Calculated properties

| crystal | symmetry | theory | result |
|---|---|---|---|
| Cs2CuCl4 | Pnma | r2SCAN meta-GGA | unit cell volume (28 atoms) 927.4 Å³; volume per atom 33.12 Å³ |
| Ir1 Rh1 | Pmmm | DFT (PBE) | cell volume (6 atoms) 85.62 Å³; volume per atom 14.27 Å³ |
| Mg24Zn7RuO32 | Pm-3m | r2SCAN meta-GGA | unit cell volume 603.5 Å³; number of formula units Z 1; volume per atom 9.430 Å³ |
| luzonite-type AlGa3As4 | - | MACE-MPA-0 (machine-learned potential) | unit-cell volume 188.8 Å³; number of formula units Z 1 |
| Al2 Co2 La1 | I4/mmm | r2SCAN meta-GGA | volume of the unit cell 340.8 Å³; number of atoms in the cell 20 |
| F5 Hf1 Rb1 | Cmce | r2SCAN meta-GGA | cell volume V (56 atoms) 835.5 Å³ |
| Ca2 Hf3 O8 | C2/m | r2SCAN meta-GGA | unit cell volume (26 atoms) 364.3 Å³ |
| Al1 Cd1 Ga1 S2 Se1 Te1 | P1 | r2SCAN meta-GGA | cell volume V 182.6 Å³; number of atoms in the cell 7 |